* InGa$_3$Te$_4$ in P3m1: rVV10 unit cell volume 262.9 Å³, number of formula units Z 1
* Ti$_2$ZrSe$_4$Te$_2$ in C2/m: rev-vdW-DF2 unit cell volume (18 atoms) 453.7 Å³, volume per atom 25.21 Å³
* CuZn$_4$S$_4$Cl in P2$_1$3: r2SCAN+rVV10 unit cell volume (Z = 4) 782.0 Å³, volume per atom 19.55 Å³
* Sn$_3$Ge(HPO$_3$)$_4$ in P1: r2SCAN unit cell volume 386.9 Å³, number of atoms in the cell 24, volume per atom 16.12 Å³